First-principles data

- La2(C4O4)(SO4)2·4H2O [P21/c]: r2SCAN+rVV10 bulk modulus divided by modulus of rigidity 2.59, longitudinal sound velocity vL 4.76 km s⁻¹, shear sound velocity 2.40 km s⁻¹, mean sound velocity vm 2.69 km s⁻¹, Debye temperature 365 K, glass limit of κ_lat 1.1 W/m-K
- Ba3Mo2O9 [R-3c]: r2SCAN bulk modulus divided by modulus of rigidity 2.84, longitudinal sound velocity vL 4.33 km s⁻¹, shear sound velocity 2.12 km s⁻¹, mean sound velocity vm 2.38 km s⁻¹, Debye temperature 289 K, glass limit of κ_lat 0.79 W/m-K
- BaPd2O4 [I4_1/a]: r2SCAN bulk modulus divided by modulus of rigidity 3.87, longitudinal sound velocity vL 4.42 km s⁻¹, shear sound velocity 1.94 km s⁻¹, mean sound velocity vm 2.19 km s⁻¹, Debye temperature 267 K, glass limit of κ_lat 0.77 W/m-K
- CsHoS2 [P6_3/mmc]: r2SCAN+rVV10 bulk modulus divided by modulus of rigidity 1.67, longitudinal sound velocity vL 4.06 km s⁻¹, shear sound velocity 2.34 km s⁻¹, mean sound velocity vm 2.60 km s⁻¹, Debye temperature 254 K, glass limit of κ_lat 0.53 W/m-K
- ordered Hg0.5Cd0.5S [R3m]: r2SCAN+rVV10 bulk modulus divided by modulus of rigidity 4.31, longitudinal sound velocity vL 3.64 km s⁻¹, shear sound velocity 1.53 km s⁻¹, mean sound velocity vm 1.73 km s⁻¹, Debye temperature 176 K, glass limit of κ_lat 0.43 W/m-K
- Ca3TeO6 [R-3]: r2SCAN bulk modulus divided by modulus of rigidity 2.18, longitudinal sound velocity vL 6.66 km s⁻¹, shear sound velocity 3.55 km s⁻¹, mean sound velocity vm 3.97 km s⁻¹, Debye temperature 489 K, glass limit of κ_lat 1.3 W/m-K
- ordered In4.5Ga0.5Bi [P4/mmm]: r2SCAN (remark: metallic, and in good metals electrons carry most of the heat) bulk modulus divided by modulus of rigidity 9.49, longitudinal sound velocity vL 2.46 km s⁻¹, shear sound velocity 0.75 km s⁻¹, mean sound velocity vm 0.85 km s⁻¹, Debye temperature 84 K, glass limit of κ_lat 0.24 W/m-K
- HfZr2Rh3 [Immm]: r2SCAN (remark: metallic, and in good metals electrons carry most of the heat) bulk modulus divided by modulus of rigidity 2.86, longitudinal sound velocity vL 5.02 km s⁻¹, shear sound velocity 2.45 km s⁻¹, mean sound velocity vm 2.76 km s⁻¹, Debye temperature 314 K, glass limit of κ_lat 0.81 W/m-K
- C4H6BF4LiO2 [P2_12_12_1]: r2SCAN+rVV10 bulk modulus divided by modulus of rigidity 2.10, longitudinal sound velocity vL 3.24 km s⁻¹, shear sound velocity 1.75 km s⁻¹, mean sound velocity vm 1.95 km s⁻¹, Debye temperature 275 K, glass limit of κ_lat 0.84 W/m-K
- Pd7InSi2 [I4/mmm]: r2SCAN (remark: metallic, and in good metals electrons carry most of the heat) bulk modulus divided by modulus of rigidity 3.10, longitudinal sound velocity vL 4.97 km s⁻¹, shear sound velocity 2.36 km s⁻¹, mean sound velocity vm 2.66 km s⁻¹, Debye temperature 317 K, glass limit of κ_lat 0.87 W/m-K
- Ba8PdPtAu2 [P2/m]: r2SCAN (remark: metallic, and in good metals electrons carry most of the heat) bulk modulus divided by modulus of rigidity 2.58, longitudinal sound velocity vL 2.38 km s⁻¹, shear sound velocity 1.20 km s⁻¹, mean sound velocity vm 1.35 km s⁻¹, Debye temperature 111 K, glass limit of κ_lat 0.21 W/m-K
- ZnCr5S8 [I-4m2]: r2SCAN bulk modulus divided by modulus of rigidity 2.36, longitudinal sound velocity vL 6.16 km s⁻¹, shear sound velocity 3.20 km s⁻¹, mean sound velocity vm 3.58 km s⁻¹, Debye temperature 407 K, glass limit of κ_lat 1.0 W/m-K